DFT results

## InAlP2 in P-4m2
GFN1-xTB (tight binding) results
conventional cell volume: 95.01 Å³
number of atoms in the cell: 4

## RbFeCl4 in P2_1
r²SCAN+U+rVV10 results
cell volume: 345.6 Å³
number of atoms in the cell: 12

## NpSbTe in P4/nmm
PBEsol results
unit cell volume (Z = 2): 159.0 Å³

## U2RhC2 in I4/mmm
r²SCAN results
conventional cell volume: 152.1 Å³
number of atoms in the cell: 10

## HfNi2P2 in I4/mmm
PBEsol results
volume of the unit cell: 125.5 Å³
number of atoms in the cell: 10

## SrZnO2 in Cmcm
r²SCAN+U results
volume of the unit cell (16 atoms): 220.3 Å³

## Ni3InAs in Pbcm
r²SCAN results
unit cell volume: 273.6 Å³
number of atoms in the cell: 20

## NaBaSb6 in Fm-3m
PBEsol results
unit cell volume (32 atoms): 888.3 Å³

## CuIrO3 in Cmmm
r²SCAN results
volume of the conventional unit cell: 224.4 Å³
number of formula units Z: 4
volume per atom: 11.22 Å³

## InAlN2 in R-3m
PET-OMat-S (machine-learned potential) results
conventional cell volume (hexagonal axes): 128.4 Å³
number of atoms in the cell: 12

## AgZn2InSe4 in I-42m
HSE06 results
cell volume V: 409.1 Å³
number of atoms in the cell: 16

## Co5Pd2Ni in R3m
r²SCAN results
volume of the unit cell (hexagonal axes): 286.5 Å³
number of atoms in the cell: 24
volume per atom: 11.94 Å³